[r2SCAN+rVV10] antifluorite Na₂Te(111) with a cubic PdCu₃(111) overlayer (remark: this method failed a lab check: work of separation): work of separation = 0.885 J/m²
[r2SCAN+rVV10] rock-salt LiF(100) with a cubic SrZrO₃(100) overlayer: work of separation = 1.05 J/m², shortest distance across = 2.00 Å, interface dipole = 0.708 eV
[r2SCAN+rVV10] orthorhombic V₂MoO₈(010) with a hexagonal Zr(0001) overlayer (remark: this method failed a lab check: work of separation): work of separation = 4.84 J/m²
[r2SCAN+rVV10] tetragonal BPO₄(100) with a tetragonal Ti₅Si₄(001) overlayer (remark: this method failed a lab check: work of separation): work of separation = 1.17 J/m²